Calculated properties

YbAs2O6 (space group P-31m, trigonal); r2SCAN; hull distance 107 meV/atom; cohesive energy 4.66 eV/atom; total DOS at the Fermi energy 0.33 per eV per atom; band-structure Sommerfeld coefficient γ_band 6.93 mJ/(mol K²); volumetric mass density 6.64 g/cm3; spin-orbit-corrected formation energy per atom -1.905 eV/atom